First-principles data

- HgRu2O6 [P-31m]: DFT-r2SCAN electrons per atom (filled shells, Hg 5d) 9.9, band centre from the valence band top (filled shells, Hg 5d) -5.67 eV, electrons per atom (filled shells, Ru 4d) 5.6, band centre from the valence band top (filled shells, Ru 4d) -4.53 eV, electrons per atom (filled shells, O 2p) 4.8, band centre from the valence band top (filled shells, O 2p) -3.95 eV
- MoSi [Cmcm]: DFT-r2SCAN bulk modulus 225 GPa
- SnNa2S2F2 [C2/m]: DFT-r2SCAN energy above hull 23 meV/atom, cohesive energy 3.74 eV/atom, density 3.45 g/cm³, formation energy with spin-orbit coupling -1.871 eV/atom
- CeNdS3 [Pnma]: DFT-r2SCAN nearest neighbours (Ce–S) 2.83 Å, nearest neighbours (Nd–S) 2.84 Å
- Li3NbO4 [I4/mmm]: r²SCAN shifted to the HSE06 gap theoretical onset above band gap 1.82 eV, onset of direct absorption at 10 per μm 4.55 eV, direct absorption at 589 nm 0.00 per μm, efficiency of an ideal solar cell 0.5 μm thick by direct absorption 0.4 %
- Y2NiAl6Si4 [R-3m]: DFT-r2SCAN states at the Fermi level 0.21 per eV per atom
- Cd2GeSiAs4 [I-4], Tm replacing Cd (TmCd), 2c site (0, 0.5, 0.25), most favorable growth conditions for this defect: r²SCAN+rVV10 with HSE06 band edges formation energy with Fermi level in mid gap 1.86 eV
- AlLa2 [P-62m]: DFT-r2SCAN resistivity times mean free path along worst axis 60.8 ×10⁻¹⁶ Ω m², spin polarisation of current 88 %
- GaTm4S2 [Cmcm]: DFT-r2SCAN phonon-limited resistivity at 300 K along the best direction in r2SCAN 60.30 μΩ cm
- I4/mcm Cr5B3(001) on Fm-3m Cu(100), fit 2: r²SCAN+rVV10 work of separation 4.76 J/m², shortest distance across 2.17 Å, contact potential 0.221 eV
- VSr3N3 [P63/m]: r²SCAN with spin–orbit coupling valence spin splitting 0.00 meV, valence spin splitting coefficient α 0.00 eV Å, conduction spin splitting 0.00 meV, conduction spin splitting coefficient α 0.00 eV Å
- CdMgSe2 [Pc]: r²SCAN+rVV10 shifted to the HSE06 gap refractive index at 589 nm (at 22° from c) 2.52, refractive index at 589 nm (along b) 2.57, refractive index at 589 nm (at 47° from a) 2.62
- zinc aluminum selenide (ZnAl2Se4) [Pm]: DFT-r2SCAN r2SCAN gap without the coupling 1.71 eV; vs lab value: ZnAl2Se4 (I-4): band gap = 3.5 eV (single crystal, 298 K)
- tetragonal CaHCl(001)/tetragonal CuGaSe2(101) heterojunction, coincidence cell 2: r²SCAN+rVV10 with HSE06 band edges valence offset (film less substrate) -1.63 eV, conduction offset (film less substrate) 1.93 eV
- SnCrRbS4 [Pm]: r²SCAN+rVV10 field gradient Vzz (Rb) -7.07 ×10²¹ V/m², field gradient's asymmetry (Rb) 0.55, quadrupole coupling size (Rb) 22.8 MHz, highest NQR line (Rb) 12.0 MHz, field gradient Vzz (Cr) 0.50 ×10²¹ V/m², field gradient's asymmetry (Cr) 0.29
- BiZn2Rh3 [P-3m1]: PBEsol+SOC density of states within about 0.2 eV of the Fermi level 0.515 states/eV per atom